Task: estimate the r2SCAN result for MnNiRhSn (F-43m, no. 216).
Answer: size of the spin moment per manganese atom with spin-orbit interaction included 3.96 μ_B, size of the spin moment per nickel atom with spin-orbit interaction included 0.57 μ_B, size of the spin moment per rhodium atom with spin-orbit interaction included 0.42 μ_B and net μ_spin (SOC) 4.96 μB per formula unit

Task: estimate the r2SCAN result for AuMn2 (I4/mmm, no. 139).
Answer: size of the spin moment per manganese atom with spin-orbit interaction included 3.99 μ_B

Task: estimate the r2SCAN result for Fe2SiTa (Cmcm, no. 63).
Answer: size of the spin moment per iron atom with spin-orbit interaction included 2.08 μ_B

Task: estimate the r2SCAN+rVV10 result for KTlReBr6 (P-31c).
Answer: size of the spin moment per rhenium atom with spin-orbit interaction included 1.90 μ_B